When huntite-type YGa3(BO3)4 (space group R32) (at 600 K) is calculated with r2SCAN meta-GGA, the upper cut-off frequency enclosing 50% of the integrated spectral thermal conductivity κ(ω) is 103 cm^-1 and the upper cut-off frequency enclosing 90% of the integrated spectral thermal conductivity κ(ω) is 297 cm^-1.